DFT-r2SCAN gives a dilute As solute in Ti₂Mo₂C₃ (C2/m, monoclinic) a heat of solution of As on C's site of 2.53 eV, a heat of solution of As on C's site at saturation of 3.34 eV and a change of volume by one atom of As on C's site of 13.8 Å³.